Simulation summary

Formula	Space group	Case	Method	Remark	Result
Sc3Co2Ga	P4/mmm, no. 123	-1.2% axial strain in the [001] direction	PBEsol+DMFT	-	computed bandgap energy 0.00 eV
non-crystalline La0.47Al0.28Hf0.25O1.625	-	-	r2SCAN+rVV10	a learned potential made the glass	k_min(300 K) in the Cahill-Pohl model 0.82 W/m-K; Cahill minimum lattice thermal conductivity κ_min at high temperature 0.90 W/m-K; compressional wave velocity 4.73 km s⁻¹; transverse speed of sound 2.44 km s⁻¹